DFT results

According to HSE06 fit to orders, Monte Carlo, SrOs2O6 (P-31m) (remark: classical, and 466 K with the quantum factor) has a T_N (HSE06, fit to magnetic configurations) of 279 K.

According to r2SCAN+rVV10, YbCmSe3 (Cmcm) has an ωp of 1.19 eV, a Fermi-surface rms average of vF of 1.39 ×10⁵ m/s, a ρ0λ product of 76.1 ×10⁻¹⁶ Ω m², a minimum unscreened plasma frequency of 0.96 eV, a Drude plasma energy (maximum over directions) of 1.32 eV and a ρ × λ (best axis) of 54.3 ×10⁻¹⁶ Ω m².

According to PBEsol, v_La^{0} (12-fold site) in La6RhSn2 (P31m) (27-atom cell) has a near-Fermi-level density of states (DOS, window half-width ≈ 0.4 eV) of 1.177 states/eV per atom.

At the HSE06 with spin–orbit coupling level, electrons in AgAlSe2 (P-4m2) shows a 300 K Seebeck coefficient when doped to 1e+18 carriers per cubic centimeter of -269 uV/K, a 300 K Seebeck coefficient when doped to 1e+19 carriers per cubic centimeter of -103 uV/K and a 300 K Seebeck coefficient when doped to 1e+20 carriers per cubic centimeter of -27 uV/K.

According to r2SCAN, CaMg3GeN4 (I41/a) has an electric field gradient Vzz at Ca of 2.44 ×10²¹ V/m², a quadrupole asymmetry parameter for calcium of 0.51, a magnitude of the Ca quadrupole coupling constant of 2.40 MHz, a frequency of the uppermost Ca NQR line of 0.502 MHz, an electric field gradient Vzz at Ge of 3.68 ×10²¹ V/m² and a quadrupole asymmetry parameter for germanium of 0.71.

According to r2SCAN, Sc2HfCu3 (Cmmm) has an electric field gradient Vzz at Sc of 0.57 ×10²¹ V/m², a quadrupole asymmetry parameter for scandium of 0.86, a magnitude of the Sc quadrupole coupling constant of 3.04 MHz, a frequency of the uppermost Sc NQR line of 0.599 MHz, an electric field gradient Vzz at Hf of -6.33 ×10²¹ V/m² and a quadrupole asymmetry parameter for hafnium of 0.56.

At the r2SCAN level, Zr3Cu4Al2 (C2/m) (remark: metallic, and in good metals electrons carry most of the heat) shows a B/G of 2.38, a longitudinal sound velocity vL of 5.50 km/s, a transverse sound velocity of 2.85 km/s, an average sound speed v_avg of 3.19 km/s, a Debye temperature of 374 K and a glass limit of κ_lat of 0.96 W/(m K).

At the HSE06 level, Li5CrO4 (P2/m) shows a max. abs. magnetic moment per Cr atom (within atomic spheres) of 2.48 Bohr magnetons.

According to r2SCAN+rVV10 with HSE06 band edges, F_Te in rocksalt lead(II) telluride has an E(+/-) - E_VBM of 1.02 eV and an E_CBM - E(+/-) of 0.13 eV.

According to r2SCAN, Hf4CuGa (P4/mcc) has a N_5d(EF) of Hf in states/(eV·Hf atom) of 1.26, a N_3d(EF) of Cu in states/(eV·Cu atom) of 0.13, a N_4s(EF) of Ga in states/(eV·Ga atom) of 0.051 and a N_4p(EF) of Ga in states/(eV·Ga atom) of 0.34.

According to r2SCAN+rVV10, the (0001) surface of BaMg5Bi4 (P-3m1) has an E_vac − E_VBM of 4.19 eV.

According to HSE06, Cs3RbPb5Po(CO3)4F4 (R3m) has a calculated Eg^dir of 2.65 eV.